Q: What does r²SCAN+rVV10 give for Mn2NiGa [Pmma]?
A: The volume of the conventional unit cell is 103.6 Å³ and the number of atoms in the cell is 8.

Task: estimate the SevenNet-0 (machine-learned potential) result for Bi₂CaSO₃ [Cm, no. 8].
Answer: unit cell volume (14 atoms) 299.1 Å³

Task: estimate the r²SCAN result for sodium tetratungstate [P1̄, no. 2].
Answer: unit cell volume (Z = 2) 489.1 Å³

Q: What does PET-MAD-S 1.6 (machine-learned potential) give for Pb₂SrTe₂Se [Immm, no. 71]?
A: The unit-cell volume (12 atoms) is 406.2 Å³.

Task: estimate the GGA-PBEsol result for MgPd₅ [P6̄2m, no. 189].
Answer: cell volume 88.89 Å³ and number of formula units Z 1

Q: What does LDA give for Zr₂Si₂SO₇ [Cm, no. 8]?
A: The volume of the unit cell (Z = 2) is 283.7 Å³.

Task: estimate the r²SCAN result for AgCuSc₂Te₄ [Ima2, no. 46].
Answer: conventional cell volume 834.0 Å³ and number of atoms in the cell 32

Q: What does MACE-MPA-0 (machine-learned potential) give for PtPd2NiSi4 [Pm]?
A: The unit cell volume is 113.9 Å³ and the number of atoms in the cell is 8.

Task: estimate the rVV10 result for Hg₄Br₅ClI₂ [Fmm2, no. 42].
Answer: conventional cell volume 1659 Å³ and number of formula units Z 4

Q: What does r²SCAN give for InZnBa₂ [I4/mmm, no. 139]?
A: The cell volume is 293.5 Å³ and the number of atoms in the cell is 8.

Q: What does r²SCAN give for Rh₁₃Cr₃ [Amm2, no. 38] (remark: doubtful)?
A: The volume of the unit cell (Z = 2) is 437.1 Å³.

Task: estimate the r²SCAN result for Si₇C [P4̄3m, no. 215].
Answer: unit cell volume 138.4 Å³ and number of atoms in the cell 8

Q: What does PET-OMat-S (machine-learned potential) give for Ni₂USi₂ [P4/nmm, no. 129]?
A: The cell volume is 146.9 Å³ and the number of atoms in the cell is 10.

Task: estimate the r²SCAN result for FeNi [C2/m].
Answer: volume of the conventional unit cell 89.76 Å³ and number of atoms in the cell 8

Q: What does SevenNet-l3i5 (machine-learned potential) give for Ga₃N₂As [R3, no. 146]?
A: The cell volume (hexagonal axes) is 548.7 Å³ and the number of atoms in the cell is 36.

Q: What does GGA-PBEsol give for Au₂NaK₃As₂ [Pm, no. 6]?
A: The volume of the unit cell is 218.3 Å³ and the number of formula units Z is 1.

Q: What does GGA-PBEsol give for CrTa₂HfC₄ [C2/m, no. 12]?
A: The cell volume is 172.0 Å³ and the number of atoms in the cell is 16.

Task: estimate the r²SCAN result for RbKLiAlH6 [R-3m].
Answer: volume of the unit cell (hexagonal axes) 770.4 Å³, number of formula units Z 6 and volume per atom 12.84 Å³

Task: estimate the r²SCAN+rVV10 result for ternary skutterudite Co₂Ge₃Se₃.
Answer: unit cell volume (hexagonal axes) 1692 Å³, number of formula units Z 12 and volume per atom 17.63 Å³

Q: What does HISS+SOC give for NbHfCSb [P6₃mc, no. 186]?
A: The unit cell volume is 130.3 Å³ and the number of atoms in the cell is 8.

Task: estimate the MACE-MPA-0 (machine-learned potential) result for Ba2AgAl [R3m].
Answer: volume of the conventional unit cell (hexagonal axes, Z = 3) 528.5 Å³

Task: estimate the r²SCAN result for Ni₃Sb [Pmmn, no. 59].
Answer: unit cell volume (Z = 2) 100.2 Å³

Task: estimate the r²SCAN result for In₂ZnNi₆Sc₃ [Immm, no. 71].
Answer: volume of the unit cell 348.3 Å³, number of formula units Z 2 and volume per atom 14.51 Å³

Task: estimate the GGA-PBEsol result for LiRuO3 [C2/m].
Answer: cell volume (Z = 4) 201.5 Å³

Q: What does r²SCAN give for In₂Zn₉Sr₃ [Immm, no. 71]?
A: The cell volume V (Z = 2) is 591.4 Å³.

Q: What does PET-OMAD-S (machine-learned potential) give for InP [P-6m2]?
A: The unit cell volume (Z = 1) is 42.17 Å³ and the volume per atom is 21.08 Å³.

Q: What does PBE+D3(BJ) give for WNbS₄ [Cm, no. 8]?
A: The unit cell volume (Z = 2) is 213.7 Å³ and the volume per atom is 17.81 Å³.

Q: What does r²SCAN give for ZrY₄N₅ [I4/mmm, no. 139]?
A: The conventional cell volume is 280.8 Å³ and the number of formula units Z is 2.

Task: estimate the GGA-PBEsol result for HfV₂Si [Fm3̄m, no. 225] (remark: doubtful).
Answer: cell volume V (Z = 4) 230.1 Å³

Q: What does PBE+D3 give for gallium antimonide?
A: The volume of the unit cell is 234.8 Å³ and the number of atoms in the cell is 8.

Task: estimate the PET-OMat-S (machine-learned potential) result for Pb₄AsSbBr₂ [P2/m, no. 10].
Answer: cell volume V 265.5 Å³ and number of atoms in the cell 8

Q: What does HSE06+D3 give for Pb₂V₂O₁₁Se₂ [P1̄, no. 2]?
A: The volume of the unit cell is 465.8 Å³ and the number of atoms in the cell is 34.